First-principles data

Gd2Tl in P63/mmc
functional: r²SCAN
net magnetic moment: 0.00 μB/formula unit

LaCoAs2 in P4/nmm
functional: r²SCAN
remark: other calculations of this phase find no net moment
net magnetic moment: 0.78 μB/formula unit

GeSe in P63mc
functional: r2SCAN+rVV10
net magnetic moment: 0.00 μB/formula unit

rhombohedral SnPtI$_6$ in R3
functional: r2SCAN+rVV10
net magnetic moment: 0.00 μB/formula unit

Tl2CuAuTe2 in Pmn21
functional: r2SCAN+rVV10
net magnetic moment: 0.00 μB/formula unit

orthorhombic TaAgRb$_2$S$_4$ in Fddd
functional: r2SCAN+rVV10
net magnetic moment: 0.00 μB/formula unit

rhombohedral manganic fluoride in R$\bar{3}$c
functional: r²SCAN
net magnetic moment: 4.0 μB/formula unit

rhombohedral V$_3$Sn$_2$S$_6$ in R$\bar{3}$
functional: r²SCAN
net magnetic moment: 0.00 μB/formula unit

trigonal Sr$_2$TeCl$_2$ in P$\bar{3}$m1
functional: r2SCAN+rVV10
net magnetic moment: 0.00 μB/formula unit

monoclinic VCrI$_2$Cl$_2$ in C2/c
functional: r2SCAN+U+rVV10
net magnetic moment: 0.00 μB/formula unit

hexagonal IrGe in P6$_3$/mmc
functional: r²SCAN
net magnetic moment: 0.00 μB/formula unit

cubic ZnCo$_8$Fe$_{14}$Zr$_6$ in F$\bar{4}$3m
functional: r²SCAN
net magnetic moment: 43.92 μB/formula unit

hexagonal Co$_3$Zr$_3$Ge$_2$Si in P$\bar{6}$
functional: r²SCAN
remark: doubtful; another spin order may be lower
net magnetic moment: 2.93 μB/formula unit

monoclinic Sc$_4$Si$_2$C in C2/m
functional: r²SCAN
net magnetic moment: 2.0 μB/formula unit

tetragonal ZnCdSi$_2$P$_4$ in I$\bar{4}$
functional: HSE06
net magnetic moment: 0.00 μB/formula unit

LiFeO2 in Pmmn
functional: r2SCAN+U
net magnetic moment: 0.00 μB/formula unit

orthorhombic Fe$_3$MnB$_4$ in Pmm2
functional: r²SCAN
net magnetic moment: 8.29 μB/formula unit

SrNiOS in Pmmm
functional: r²SCAN
remark: doubtful; another spin order may be lower
net magnetic moment: 1.24 μB/formula unit

trigonal AlNiCo$_8$Nb$_2$ in P3m1
functional: PBEsol
remark: another spin order may be lower
net magnetic moment: 3.21 μB/formula unit

rhombohedral nickelous carbonate in R$\bar{3}$c
functional: PBEsol
remark: in its own antiferromagnetic order
net magnetic moment: 0.00 μB/formula unit

hexagonal Sn$_2$Fe$_3$Mn$_3$ in P$\bar{6}$m2
functional: PBE
remark: another spin order may be lower
net magnetic moment: 11.10 μB/formula unit

ZrCdZn in P63/mmc
functional: PBEsol
net magnetic moment: 0.00 μB/formula unit

trigonal VPbGe$_2$ in P3m1
functional: PBE
remark: doubtful; another spin order may be lower
net magnetic moment: 0.80 μB/formula unit

PdSbTe in P213
functional: r²SCAN
net magnetic moment: 0.00 μB/formula unit